First-principles data

r²SCAN gives Ca$_{3}$Cu$_{2}$Ge$_{4}$ [C2/m, monoclinic] a zz component of the Cu electric-field-gradient tensor in its principal axis system of 4.69 ×10²¹ V/m², a η$_{Q}$(Cu) of 0.12, a magnitude of the Cu quadrupole coupling constant of 24.9 MHz and a highest NQR transition frequency for Cu of 12.5 MHz.
r²SCAN gives Hf$_{5}$Ti [Imm2, orthorhombic] a zz component of the Ti electric-field-gradient tensor in its principal axis system of -0.68 ×10²¹ V/m², a η$_{Q}$(Ti) of 0.10, a magnitude of the Ti quadrupole coupling constant of 4.09 MHz and a highest NQR transition frequency for Ti of 0.875 MHz.
r2SCAN+U+rVV10 predicts that K$_{6}$VBr$_{8}$ [Fm$\bar{3}$m, cubic] has a zz component of the K electric-field-gradient tensor in its principal axis system of 1.25 ×10²¹ V/m², a η$_{Q}$(K) of 0.59, a magnitude of the K quadrupole coupling constant of 1.82 MHz, a highest NQR transition frequency for K of 0.960 MHz and a zz component of the V electric-field-gradient tensor in its principal axis system of 0.00 ×10²¹ V/m².
r²SCAN gives Sr$_{2}$Ir$_{2}$Ga [C2/c, monoclinic] a zz component of the Sr electric-field-gradient tensor in its principal axis system of 9.74 ×10²¹ V/m², a η$_{Q}$(Sr) of 0.81, a magnitude of the Sr quadrupole coupling constant of 71.8 MHz, a highest NQR transition frequency for Sr of 11.3 MHz, a zz component of the Ga electric-field-gradient tensor in its principal axis system of -8.75 ×10²¹ V/m² and a η$_{Q}$(Ga) of 0.71.
r2SCAN+U gives Mn15O20Br6 [Fm-3m] a zz component of the Br electric-field-gradient tensor in its principal axis system of -3.47 ×10²¹ V/m², a η$_{Q}$(Br) of 0.00, a magnitude of the Br quadrupole coupling constant of 25.9 MHz and a highest NQR transition frequency for Br of 12.9 MHz.
r2SCAN+rVV10 predicts that NbNiTe$_{2}$ [P2$_{1}$/c, monoclinic] has a zz component of the Ni electric-field-gradient tensor in its principal axis system of 1.38 ×10²¹ V/m², a η$_{Q}$(Ni) of 0.77, a magnitude of the Ni quadrupole coupling constant of 5.39 MHz, a highest NQR transition frequency for Ni of 2.95 MHz, a zz component of the Nb electric-field-gradient tensor in its principal axis system of 6.34 ×10²¹ V/m² and a η$_{Q}$(Nb) of 0.24.
r²SCAN predicts that FeRhPdPt [I$\bar{4}$m2, tetragonal] has a zz component of the Fe electric-field-gradient tensor in its principal axis system of -1.13 ×10²¹ V/m², a η$_{Q}$(Fe) of 0.00, a zz component of the Rh electric-field-gradient tensor in its principal axis system of -3.82 ×10²¹ V/m², a η$_{Q}$(Rh) of 0.00, a zz component of the Pd electric-field-gradient tensor in its principal axis system of 1.50 ×10²¹ V/m² and a η$_{Q}$(Pd) of 0.00.
r²SCAN predicts that ScVRu [Cmcm] has a zz component of the Sc electric-field-gradient tensor in its principal axis system of -1.59 ×10²¹ V/m², a η$_{Q}$(Sc) of 0.41, a magnitude of the Sc quadrupole coupling constant of 8.44 MHz, a highest NQR transition frequency for Sc of 1.78 MHz, a zz component of the V electric-field-gradient tensor in its principal axis system of -1.23 ×10²¹ V/m² and a η$_{Q}$(V) of 0.18.
r²SCAN gives Y$_{3}$CuO [Cmcm, orthorhombic] a zz component of the Cu electric-field-gradient tensor in its principal axis system of 4.34 ×10²¹ V/m², a η$_{Q}$(Cu) of 0.59, a magnitude of the Cu quadrupole coupling constant of 23.1 MHz, a highest NQR transition frequency for Cu of 12.2 MHz, a zz component of the O electric-field-gradient tensor in its principal axis system of -0.60 ×10²¹ V/m² and a η$_{Q}$(O) of 0.71.
r²SCAN predicts that Sb$_{2}$O(SO$_{4}$)(TeO$_{3}$) [P$\bar{1}$, triclinic] has a zz component of the Te electric-field-gradient tensor in its principal axis system of -46.4 ×10²¹ V/m², a η$_{Q}$(Te) of 0.21, a zz component of the S electric-field-gradient tensor in its principal axis system of 2.30 ×10²¹ V/m², a η$_{Q}$(S) of 0.86, a magnitude of the S quadrupole coupling constant of 3.86 MHz and a highest NQR transition frequency for S of 2.15 MHz.
r²SCAN gives Na3LiWO5 [P-1] a zz component of the Li electric-field-gradient tensor in its principal axis system of 0.088 ×10²¹ V/m², a η$_{Q}$(Li) of 0.68, a magnitude of the Li quadrupole coupling constant of 0.085 MHz, a highest NQR transition frequency for Li of 0.046 MHz, a zz component of the W electric-field-gradient tensor in its principal axis system of -23.6 ×10²¹ V/m² and a η$_{Q}$(W) of 0.77.
r²SCAN predicts that YAuSe$_{2}$ [P$\bar{4}$2$_{1}$m, tetragonal] has a zz component of the Y electric-field-gradient tensor in its principal axis system of -3.00 ×10²¹ V/m², a η$_{Q}$(Y) of 0.63, a zz component of the Se electric-field-gradient tensor in its principal axis system of 17.5 ×10²¹ V/m² and a η$_{Q}$(Se) of 0.86.
r²SCAN gives Rb2TlZn2F7 [I4/mmm] a zz component of the Rb electric-field-gradient tensor in its principal axis system of -0.55 ×10²¹ V/m², a η$_{Q}$(Rb) of 0.00, a magnitude of the Rb quadrupole coupling constant of 1.77 MHz, a highest NQR transition frequency for Rb of 0.884 MHz, a zz component of the Tl electric-field-gradient tensor in its principal axis system of 0.46 ×10²¹ V/m² and a η$_{Q}$(Tl) of 0.00.
r²SCAN predicts that SrTiN$_{2}$ [P4/nmm, tetragonal] has a zz component of the Sr electric-field-gradient tensor in its principal axis system of 4.70 ×10²¹ V/m², a η$_{Q}$(Sr) of 0.00, a magnitude of the Sr quadrupole coupling constant of 34.7 MHz, a highest NQR transition frequency for Sr of 5.78 MHz, a zz component of the Ti electric-field-gradient tensor in its principal axis system of 0.61 ×10²¹ V/m² and a η$_{Q}$(Ti) of 0.00.
r2SCAN+rVV10 gives TlAgZn$_{2}$Cl$_{6}$ [C2/c, monoclinic] a zz component of the Tl electric-field-gradient tensor in its principal axis system of 7.13 ×10²¹ V/m², a η$_{Q}$(Tl) of 0.54, a zz component of the Ag electric-field-gradient tensor in its principal axis system of -11.6 ×10²¹ V/m², a η$_{Q}$(Ag) of 0.09, a zz component of the Zn electric-field-gradient tensor in its principal axis system of 2.89 ×10²¹ V/m² and a η$_{Q}$(Zn) of 0.58.
r²SCAN gives Sr2In3Ge [Cm] a zz component of the Ge electric-field-gradient tensor in its principal axis system of 6.17 ×10²¹ V/m², a η$_{Q}$(Ge) of 0.73, a magnitude of the Ge quadrupole coupling constant of 29.2 MHz and a highest NQR transition frequency for Ge of 4.66 MHz.
r²SCAN predicts that Ca2Ni3 [Immm] has a zz component of the Ca electric-field-gradient tensor in its principal axis system of -2.71 ×10²¹ V/m², a η$_{Q}$(Ca) of 0.56, a magnitude of the Ca quadrupole coupling constant of 2.68 MHz and a highest NQR transition frequency for Ca of 0.555 MHz.
r²SCAN predicts that CeBiOSe$_{2}$ [P4/nmm, tetragonal] has a zz component of the Bi electric-field-gradient tensor in its principal axis system of -13.9 ×10²¹ V/m², a η$_{Q}$(Bi) of 0.20, a magnitude of the Bi quadrupole coupling constant of 142 MHz, a highest NQR transition frequency for Bi of 23.6 MHz, a zz component of the O electric-field-gradient tensor in its principal axis system of -0.14 ×10²¹ V/m² and a η$_{Q}$(O) of 0.97.
r2SCAN+rVV10 predicts that Th5PSe4 [I4/mmm] has a zz component of the P electric-field-gradient tensor in its principal axis system of -1.02 ×10²¹ V/m² and a η$_{Q}$(P) of 0.00.
r²SCAN gives Mg$_{2}$Rh$_{5}$B$_{2}$As [P4/mbm, tetragonal] a zz component of the Mg electric-field-gradient tensor in its principal axis system of 0.88 ×10²¹ V/m², a η$_{Q}$(Mg) of 0.18, a magnitude of the Mg quadrupole coupling constant of 4.24 MHz, a highest NQR transition frequency for Mg of 1.26 MHz, a zz component of the B electric-field-gradient tensor in its principal axis system of -0.32 ×10²¹ V/m² and a η$_{Q}$(B) of 0.96.
r²SCAN gives Nb$_{4}$BTe$_{5}$ [C2/m, monoclinic] a zz component of the B electric-field-gradient tensor in its principal axis system of -0.41 ×10²¹ V/m², a η$_{Q}$(B) of 0.46, a magnitude of the B quadrupole coupling constant of 0.402 MHz and a highest NQR transition frequency for B of 0.208 MHz.
r2SCAN+rVV10 gives LiAgPbBr4 [Imma] a zz component of the Pb electric-field-gradient tensor in its principal axis system of -5.91 ×10²¹ V/m² and a η$_{Q}$(Pb) of 0.16.
r2SCAN+rVV10 gives BeN$_{6}$O$_{14}$ [Fdd2, orthorhombic] a zz component of the Be electric-field-gradient tensor in its principal axis system of -0.21 ×10²¹ V/m², a η$_{Q}$(Be) of 0.66, a magnitude of the Be quadrupole coupling constant of 0.266 MHz and a highest NQR transition frequency for Be of 0.142 MHz.
r²SCAN gives RbAgHfF$_{6}$ [P$\bar{3}$1c, trigonal] a zz component of the Hf electric-field-gradient tensor in its principal axis system of 4.46 ×10²¹ V/m², a η$_{Q}$(Hf) of 0.00, a magnitude of the Hf quadrupole coupling constant of 363 MHz, a highest NQR transition frequency for Hf of 77.9 MHz, a zz component of the F electric-field-gradient tensor in its principal axis system of -2.45 ×10²¹ V/m² and a η$_{Q}$(F) of 0.97.
r²SCAN gives ZrTiZn$_{17}$ [R3m, rhombohedral] a zz component of the Zr electric-field-gradient tensor in its principal axis system of 1.94 ×10²¹ V/m², a η$_{Q}$(Zr) of 0.00, a magnitude of the Zr quadrupole coupling constant of 8.27 MHz, a highest NQR transition frequency for Zr of 2.48 MHz, a zz component of the Ti electric-field-gradient tensor in its principal axis system of 1.33 ×10²¹ V/m² and a η$_{Q}$(Ti) of 0.00.
r²SCAN gives CaNiCuSi [R3m, rhombohedral] a zz component of the Ca electric-field-gradient tensor in its principal axis system of -3.41 ×10²¹ V/m², a η$_{Q}$(Ca) of 0.00, a magnitude of the Ca quadrupole coupling constant of 3.37 MHz, a highest NQR transition frequency for Ca of 0.722 MHz, a zz component of the Ni electric-field-gradient tensor in its principal axis system of 4.09 ×10²¹ V/m² and a η$_{Q}$(Ni) of 0.00.
r²SCAN predicts that Pd$_{14}$GaGe [Amm2, orthorhombic] has a zz component of the Ga electric-field-gradient tensor in its principal axis system of -5.02 ×10²¹ V/m², a η$_{Q}$(Ga) of 0.25, a magnitude of the Ga quadrupole coupling constant of 20.8 MHz, a highest NQR transition frequency for Ga of 10.5 MHz, a zz component of the Ge electric-field-gradient tensor in its principal axis system of -6.20 ×10²¹ V/m² and a η$_{Q}$(Ge) of 0.07.
r2SCAN+rVV10 predicts that TlAg$_{2}$RhBr$_{6}$ [R$\bar{3}$, rhombohedral] has a zz component of the Tl electric-field-gradient tensor in its principal axis system of -9.47 ×10²¹ V/m², a η$_{Q}$(Tl) of 0.00, a zz component of the Ag electric-field-gradient tensor in its principal axis system of 3.19 ×10²¹ V/m², a η$_{Q}$(Ag) of 0.00, a zz component of the Rh electric-field-gradient tensor in its principal axis system of 0.37 ×10²¹ V/m² and a η$_{Q}$(Rh) of 0.00.
r²SCAN predicts that YSc$_{2}$AlO [P4/mmm, tetragonal] has a zz component of the Y electric-field-gradient tensor in its principal axis system of -1.43 ×10²¹ V/m², a η$_{Q}$(Y) of 0.00, a zz component of the Sc electric-field-gradient tensor in its principal axis system of -2.95 ×10²¹ V/m², a η$_{Q}$(Sc) of 0.12, a magnitude of the Sc quadrupole coupling constant of 15.7 MHz and a highest NQR transition frequency for Sc of 3.35 MHz.
r2SCAN+U+rVV10 gives CsTl$_{2}$MoCl$_{6}$ [P2$_{1}$/c, monoclinic] a zz component of the Cs electric-field-gradient tensor in its principal axis system of -7.87 ×10²¹ V/m², a η$_{Q}$(Cs) of 0.82, a magnitude of the Cs quadrupole coupling constant of 0.653 MHz, a highest NQR transition frequency for Cs of 0.130 MHz, a zz component of the Tl electric-field-gradient tensor in its principal axis system of 3.37 ×10²¹ V/m² and a η$_{Q}$(Tl) of 0.92.
r²SCAN predicts that La$_{6}$CO$_{2}$N$_{2}$ [C2/m, monoclinic] has a zz component of the N electric-field-gradient tensor in its principal axis system of 0.33 ×10²¹ V/m², a η$_{Q}$(N) of 0.33, a magnitude of the N quadrupole coupling constant of 0.164 MHz and a highest NQR transition frequency for N of 0.137 MHz.
r²SCAN predicts that Hf4C2BiSe [P-6m2] has a zz component of the C electric-field-gradient tensor in its principal axis system of 0.18 ×10²¹ V/m², a η$_{Q}$(C) of 0.00, a zz component of the Bi electric-field-gradient tensor in its principal axis system of -41.3 ×10²¹ V/m², a η$_{Q}$(Bi) of 0.00, a magnitude of the Bi quadrupole coupling constant of 422 MHz and a highest NQR transition frequency for Bi of 70.3 MHz.